AlAu$_4$Li$_2$Sn (space group #166), 119Sn Mössbauer parameters by r2SCAN -> isomer shift at Sn nuclei (CaSnO$_3$ or SnO$_2$ standard) 2.01 mm/s, Sn quadrupole splitting -0.36 mm/s, tin electric field gradient (V$_{zz}$) 4.31 ×10²¹ V/m², asymmetry parameter η of the Sn EFG tensor 0.00